Computed values

r2SCAN meta-GGA gives the (101) facet of monoclinic Li2SnS3 (C2/c) (outermost layer Li2SnS3, subsurface Li2SnS3) a calculated surface band gap of 1.81 eV.
HSE06 + spin-orbit coupling gives free carriers (electrons) in orthorhombic CaLu2O4 (Cmcm) a maximum power factor divided by relaxation time at 300 K of 4.2 ×10¹⁰ W/(m K² s), a maximum power factor divided by relaxation time at 600 K of 12 ×10¹⁰ W/(m K² s) and a maximum power factor divided by relaxation time at 900 K of 21 ×10¹⁰ W/(m K² s).
PET-OMat-S (machine-learned potential) predicts that monoclinic Mn3Zn2Ga2 (C2/m) has a bulk modulus K of 82 GPa.
HSE06 hybrid DFT predicts that hexagonal HfCo6Ge6 (P6/mmm) (remark: doubtful: it includes the strain energy of another functional's geometry) has a ΔE_f of -0.06 eV atom⁻¹.
r2SCAN meta-GGA gives CaYCo (C2/m) a N(E_F) of 0.62 per eV per atom.
r2SCAN meta-GGA gives cubic sodium tetraselenophosphate (remark: without LO-TO splitting) an ω_max(Γ) of 411 1/cm.
r2SCAN meta-GGA gives monoclinic YCuZn (C2/m) an elastic tensor component C44 of 31.9 GPa, an elastic tensor component C55 of 31.6 GPa, an elastic tensor component C66 of 18.6 GPa, an elastic tensor component C15 of 9.5 GPa, an elastic tensor component C25 of 13.5 GPa and an elastic tensor component C35 of -9.2 GPa.
HSE06 hybrid DFT gives tetragonal ZnCr5S8 (I-4m2) a calculated direct gap E_g^dir of 1.66 eV.
HSE06 + spin-orbit coupling predicts that p-type carriers in rhombohedral BaSr2(PO4)2 (R-3m) has a Seebeck coefficient at 600 K and a carrier concentration of 1e+18 cm⁻³ of 841 μV/K, a Seebeck coefficient at 600 K and a carrier concentration of 1e+19 cm⁻³ of 643 μV/K, a Seebeck coefficient at 600 K and a carrier concentration of 1e+20 cm⁻³ of 445 μV/K and a Seebeck coefficient at 600 K and a carrier concentration of 1e+21 cm⁻³ of 246 μV/K.
r2SCAN meta-GGA predicts that hexagonal SrCu3Ga2 (P6/mmm) has an unscreened Drude plasma frequency ħω_p of 5.58 eV, a minimum unscreened plasma energy over polarizations of 4.72 eV, a lowest-energy plasmon of 13.11 eV, a −ε′/ε″ (633 nm) of 0.70, a solar absorptivity of the opaque material of 31 % and a daylight transmittance of a 10 nm film of 32 %.
r2SCAN meta-GGA predicts that orthorhombic ZrNiRuZn (Pmmm) has an elastic tensor component C11 of 251 GPa, an elastic tensor component C12 of 163 GPa, an elastic tensor component C13 of 139 GPa, an elastic tensor component C22 of 243 GPa, an elastic tensor component C23 of 125 GPa and an elastic tensor component C33 of 246 GPa.
LAK gives tetragonal Al2MoO6 (P42/mnm) an orientationally averaged effective hole mass (harmonic average) of 1.744 m_0.
r2SCAN meta-GGA predicts that CaNb2Al4 (I4/mmm) has a shortest Nb–Nb bond length of 2.68 Å, a shortest Al–Al bond length of 2.75 Å and a Ca–Al nearest-neighbor distance of 3.01 Å.
HSE06 hybrid DFT predicts that the (110) surface of SrAlB3O7 (Cmme) (ending in half a plane of BO over O, from the bulk band edges) has a valence band maximum below the vacuum level of 8.69 eV.
r2SCAN meta-GGA predicts that orthorhombic MgTaIr2 (Pmmm) has a lowest optical phonon frequency at Γ (imaginary shown as negative) of 97.74 1/cm.
DFT (PBEsol) gives tetragonal Sr3Pt4Zn4 (I-42m) an a-axis lattice constant of 7.742 Å and a cell length c of 7.742 Å.